DFT results

When the (10-13) surface of CdSb4Te7 (P-3m1, trigonal) is calculated with r2SCAN+D4, the surface energy is 0.37 J/m².